Computed values

Task: estimate the LDA result for Ti2MgC [No. 160].
Answer: conventional cell volume (hexagonal axes, 12 atoms) 177.2 Å³ and volume per atom 14.76 Å³

Q: What does PBE give for hexagonal La2O2S?
A: The cell volume (Z = 1) is 100.7 Å³ and the volume per atom is 20.13 Å³.

Q: What does PET-MAD-S 1.6 (machine-learned potential) give for AuBaSbSe3 [No. 11]?
A: The unit cell volume (Z = 2) is 337.5 Å³ and the volume per atom is 28.12 Å³.

Task: estimate the PBEsol result for Al3Cu2NiZr3 [No. 189].
Answer: volume of the unit cell 143.7 Å³, number of atoms in the cell 9 and volume per atom 15.96 Å³